First-principles data

formula  symmetry  functional  remark  result
ZrCo7  P-6m2, #187  r2SCAN  -  elastic constant C44 47.19 GPa; largest spin moment on one atom 1.913 μB
BaSrCa2Pt  P4/mmm  PET-OMat-S (machine-learned potential)  -  elastic constant C44 7.88 GPa; Poisson's ratio (Hill average) 0.270; longitudinal speed of sound in a polycrystal 3.065 km/s; transverse speed of sound in a polycrystal 1.720 km/s; elastic Debye temperature 165.7 K
Pt4Cu5  I4/mmm  MEAM (force field)  -  elastic constant C44 64.79 GPa; Poisson's ratio (Hill average) 0.372; longitudinal speed of sound in a polycrystal 4.035 km/s; transverse speed of sound in a polycrystal 1.821 km/s; elastic Debye temperature 257.6 K
Mg7S2Se2Te3  R3m, #160  PET-OMat-S+D3(BJ) (machine-learned potential)  -  elastic constant C44 10.49 GPa; Poisson's ratio (Hill average) 0.357; longitudinal speed of sound in a polycrystal 4.344 km/s; transverse speed of sound in a polycrystal 2.047 km/s; elastic Debye temperature 227.0 K
ScPtPdZn  I-4m2, #119  MACE-MPA-0 (machine-learned potential)  -  elastic constant C44 76.71 GPa; Poisson's ratio (Hill average) 0.339; longitudinal speed of sound in a polycrystal 4.454 km/s; transverse speed of sound in a polycrystal 2.198 km/s; elastic Debye temperature 290.8 K
Ca2CoO3  P-3m1  PET-OMat-S (machine-learned potential)  -  elastic constant C44 67.47 GPa; Poisson's ratio (Hill average) 0.283; longitudinal speed of sound in a polycrystal 6.949 km/s; transverse speed of sound in a polycrystal 3.820 km/s; elastic Debye temperature 546.2 K
Pt2ZnGe2  P-3m1, #164  PET-OMat-S (machine-learned potential)  -  elastic constant C44 34.38 GPa; Poisson's ratio (Hill average) 0.395; longitudinal speed of sound in a polycrystal 3.746 km/s; transverse speed of sound in a polycrystal 1.560 km/s; elastic Debye temperature 202.6 K
BaCa3Sb2O  I4mm  MACE-MPA-0 (machine-learned potential)  -  elastic constant C44 17.96 GPa; highest zone-centre vibration of the computed cell 274.3 cm⁻¹; Poisson's ratio (Hill average) 0.244; longitudinal speed of sound in a polycrystal 4.124 km/s; transverse speed of sound in a polycrystal 2.398 km/s; elastic Debye temperature 258.9 K
Mg3SnS4  P4/mmm  HSE06  -  elastic constant C44 37.65 GPa; Poisson's ratio (Hill average) 0.239; longitudinal speed of sound in a polycrystal 6.116 km/s; transverse speed of sound in a polycrystal 3.581 km/s; elastic Debye temperature 438.4 K
MgScPtZn  F-43m, #216  optPBE-vdW  -  elastic constant C44 57.91 GPa; Poisson's ratio (Hill average) 0.326; longitudinal speed of sound in a polycrystal 4.309 km/s; transverse speed of sound in a polycrystal 2.188 km/s; elastic Debye temperature 281.6 K
MnAlSbS  R3m, #160  PET-OMat-S (machine-learned potential)  not the ground state  elastic constant C44 16.38 GPa; Poisson's ratio (Hill average) 0.311; longitudinal speed of sound in a polycrystal 4.468 km/s; transverse speed of sound in a polycrystal 2.341 km/s; elastic Debye temperature 263.7 K
Y2Co2In  P4/mbm, #127  PET-OMat-S (machine-learned potential)  -  elastic constant C44 48.00 GPa; Poisson's ratio (Hill average) 0.295; longitudinal speed of sound in a polycrystal 4.285 km/s; transverse speed of sound in a polycrystal 2.312 km/s; elastic Debye temperature 283.1 K